Within r2SCAN meta-GGA, tantalum molybdenum sulfide (TaMoS4) (#187) is found to have a conventional cell volume (Z = 1) of 118.5 Å³ and a volume per atom of 19.75 Å³.
Within r2SCAN meta-GGA, zinc monoxide (ZnO) (#108) is found to have a conventional cell volume (16 atoms) of 213.3 Å³.
Within DFT (PBEsol), Ca2Rh2Fe2As3P (#5) is found to have a conventional cell volume (20 atoms) of 327.5 Å³ and a volume per atom of 16.38 Å³.
Cs5Y9CuAs3Se12 (P321) was studied in r²SCAN+rVV10, where its conventional cell volume (60 atoms) equals 1814 Å³.
barium zirconium tin oxide (Ba2ZrSnO6) (#225) was studied in MACE-MPA-0+D3(BJ) (machine-learned potential), where its conventional cell volume equals 589.4 Å³ and its number of atoms in the cell equals 40.
Within DFT-LDA, vanadium trichloride (VCl3) (#148) is found to have a conventional cell volume (hexagonal axes, Z = 6) of 485.5 Å³ and a volume per atom of 20.23 Å³.
Within HSE06 hybrid DFT, BeSiB2N4 (Pc) is found to have a conventional cell volume (16 atoms) of 111.5 Å³ and a volume per atom of 6.970 Å³.
Within r2SCAN meta-GGA, calcium rhodium germanide (CaRh3Ge2) (#191) is found to have a conventional cell volume (6 atoms) of 102.1 Å³ and a volume per atom of 17.02 Å³.
Within PET-MAD-S 1.6 (machine-learned potential), sodium cesium tantalum sulfide (NaCsTa2S4) (#164) is found to have a conventional cell volume of 160.8 Å³ and a number of atoms in the cell of 8.
potassium hafnium sulfide (KHf2S4) (#62) was studied in r2SCAN meta-GGA, where its conventional cell volume (28 atoms) equals 605.9 Å³.
lithium yttrium tetrafluoride (LiYF4) (#230) was studied in r2SCAN meta-GGA, where its conventional cell volume equals 1813 Å³, its number of formula units Z equals 24 and its volume per atom equals 12.59 Å³.
Within DFT (PBEsol), VAg3 intermetallic (#139) (remark: not the ground state) is found to have a conventional cell volume (Z = 2) of 130.2 Å³ and a volume per atom of 16.27 Å³.
Within DFT-LDA, K2PtI3Br (#38) is found to have a conventional cell volume of 492.5 Å³ and a number of formula units Z of 2.
BiSbBr6 (R3) was studied in optB88-vdW, where its conventional cell volume (hexagonal axes, Z = 3) equals 848.7 Å³.
Ra8C3P3 (R-3m) was studied in r2SCAN meta-GGA, where its conventional cell volume (hexagonal axes, Z = 3) equals 2008 Å³.
Within r2SCAN meta-GGA, MnPd2 intermetallic (#71) (remark: not the ground state) is found to have a conventional cell volume (Z = 2) of 90.30 Å³ and a volume per atom of 15.05 Å³.
Within PET-MAD-S 1.6 (machine-learned potential), In3Ga3B2N8 (#8) is found to have a conventional cell volume of 377.9 Å³ and a number of atoms in the cell of 32.
fluorite-type lanthanum dihydride was studied in DFT-LDA, where its conventional cell volume equals 171.7 Å³ and its number of atoms in the cell equals 12.
YGa3O6 (P21/c) was studied in r2SCAN meta-GGA, where its conventional cell volume equals 847.2 Å³, its number of formula units Z equals 8 and its volume per atom equals 10.59 Å³.
calcium molybdenum oxide (Ca3MoO6) (#14) was studied in r2SCAN meta-GGA, where its conventional cell volume (20 atoms) equals 255.6 Å³ and its volume per atom equals 12.78 Å³.
Within PET-OMat-S (machine-learned potential), L12 NaPb3 is found to have a conventional cell volume of 121.3 Å³, a number of atoms in the cell of 4 and a volume per atom of 30.31 Å³.
Ga4Sb2AsP (P-42m) was studied in PET-OMat-S (machine-learned potential), where its conventional cell volume (8 atoms) equals 208.5 Å³ and its volume per atom equals 26.07 Å³.
Within r²SCAN+rVV10, Zr3S4Se2 (#8) is found to have a conventional cell volume (18 atoms) of 428.9 Å³.
vanadium technetium chloride (VTcCl6) (#2) was studied in r²SCAN+U, where its conventional cell volume equals 382.4 Å³ and its number of formula units Z equals 2.
Within r²SCAN+U, calcium lead vanadium oxide (CaPbV2O8) (#9) is found to have a conventional cell volume (Z = 4) of 636.5 Å³ and a volume per atom of 13.26 Å³.
Within r2SCAN meta-GGA, cesium rubidium hafnium chloride (CsRbHfCl6) (#156) is found to have a conventional cell volume of 271.7 Å³ and a number of formula units Z of 1.
Zr2TiPd5 intermetallic (#139) was studied in r2SCAN meta-GGA, where its conventional cell volume (Z = 4) equals 539.0 Å³.
Within DFT (PBEsol), cesium iridium telluride (CsIrTe2) (#194) is found to have a conventional cell volume (8 atoms) of 238.3 Å³.
Within r²SCAN+rVV10, C6H14N2O10 (#2) is found to have a conventional cell volume of 257.6 Å³ and a number of formula units Z of 1.
Within PET-OMat-S (machine-learned potential), Ca4Au6In2AlGa7 (#121) is found to have a conventional cell volume (40 atoms) of 856.9 Å³.
Within r2SCAN meta-GGA, SrCa3Ni4 intermetallic (#156) is found to have a conventional cell volume (8 atoms) of 205.3 Å³.
Mg2YLu2In intermetallic (#156) was studied in r²SCAN+D3(BJ)-ATM, where its conventional cell volume equals 151.9 Å³, its number of atoms in the cell equals 6 and its volume per atom equals 25.32 Å³.